crystal & space group & case & functional & result \\
\hline
(0001)-oriented Ti₃Tl₂B₄ surface & R3̄m & - & DFT (r2SCAN) & electron work function 4.2 eV \\
Cu2CdGeSeS3 & Pmn21 & - & hybrid DFT (HSE06) & theoretical band gap 1.5 eV \\
BaLa₂ZnO₅ & I4/mcm & fluorine-for-oxygen substitution, Wyckoff 4c, x = 0, y = 0, z = 0, in the chemical potential limit that most favors the defect & r2SCAN with HSE06 band edges & defect formation energy ΔHD,q (q = +1, EF = EV) -2.40 eV; defect formation energy ΔHD,q (q = 0, EF = EV) 2.24 eV; defect formation energy ΔHD,q (q = -1, EF = EV) 6.90 eV \\
Nd₂ZnSi₃ & Imm2 & - & DFT (r2SCAN) & modulus of elasticity in shear 65 GPa; Young's modulus E 158 GPa \\
CmHP₄O₁₂ & P1̄ & - & DFT (r2SCAN) & energy above the convex hull 0.0 meV atom⁻¹; E_coh 5.44 eV atom⁻¹; mass density 4.01 g cm⁻³; total magnetic moment 7 μB per formula unit; ΔHf (incl. SOC) -2.451 eV atom⁻¹ \\
LiScUSe₄ & Imma & - & r2SCAN+rVV10 & enthalpy of formation -1.7 eV atom⁻¹ \\
monoclinic Pt₃Si & - & - & SCAN+rVV10 & near-Fermi-level density of states (DOS, window half-width ≈ 0.4 eV) 0.328 states/eV per atom \\
(202̄1)-oriented Sc₂GeN surface & P6₃/mmc & - & DFT (PBEsol) & E_surf 1.5 J m-2 \\